{"compound": "Sc₂Mg₃Ag₂ intermetallic", "space_group": "C2/m", "method": "DFT (r2SCAN)", "EFG Vzz (Sc) [×10²¹ V/m²]": 1.06, "EFG asymmetry parameter η at the Sc site": 0.51, "magnitude of the Sc quadrupole coupling constant [MHz]": 5.62, "frequency of the uppermost Sc NQR line [MHz]": 1.17, "EFG Vzz (Ag) [×10²¹ V/m²]": 7.20, "EFG asymmetry parameter η at the Ag site": 0.60}
{"compound": "silver indium sulfide (AgIn₂S₄)", "space_group": "Fd3̄m", "method": "DFT (r2SCAN)", "EFG Vzz (Ag) [×10²¹ V/m²]": 0.00, "EFG Vzz (In) [×10²¹ V/m²]": -1.83, "EFG asymmetry parameter η at the In site": 0.00, "magnitude of the In quadrupole coupling constant [MHz]": 34.2, "frequency of the uppermost In NQR line [MHz]": 5.70, "EFG Vzz (S) [×10²¹ V/m²]": 1.55}
{"compound": "CaPtGa4", "space_group": "Cmcm", "method": "DFT (r2SCAN)", "first-neighbor distance r(Pt–Ga) [Å]": 2.47, "Ga–Ga nearest-neighbor distance [Å]": 2.70, "first-neighbor distance r(Ca–Ga) [Å]": 2.90}
{"compound": "holmium copper germanide (HoCuGe)", "space_group": "P6₃/mmc", "method": "DFT (r2SCAN)", "interband ε2 at 0.5 eV": 8.0, "interband ε2 at 0.75 eV": 6.6, "interband ε2 at 1 eV": 44, "interband ε2 at 1.25 eV": 42, "interband ε2 at 1.5 eV": 23, "interband ε2 at 2 eV": 19}
{"compound": "copper selenide (Cu₉Se₈)", "space_group": "P1", "method": "DFT (r2SCAN)", "mean Bader atomic volume of copper [Å^3]": 14.0, "mean Bader atomic volume of selenium [Å^3]": 25.8}
{"compound": "potassium titanium fluoride (KTi₂F₇)", "space_group": "P2/m", "method": "hybrid DFT (HSE06)", "calculated minimum vertical gap between the valence and conduction bands [eV]": 3.13}
{"compound": "ZrTi₂GeO₈", "space_group": "Cm", "system": "at 2.5 GPa", "method": "GLLB-SC", "remark": "doubtful", "orientationally averaged effective hole mass (harmonic average) [m₀]": 5.337}
{"compound": "rubidium barium chromium oxide (Rb₂BaCr₂O₈)", "space_group": "R3̄m", "method": "DFT (r2SCAN)", "r2SCAN band gap without spin-orbit coupling [eV]": 3.31}